Calculated properties

SrAcCuH6 [P3m1] by r2SCANh → cell volume (9 atoms) 104.8 Å³
BaFe2P4 [I4/mmm] by r²SCAN → conventional cell volume (14 atoms) 249.2 Å³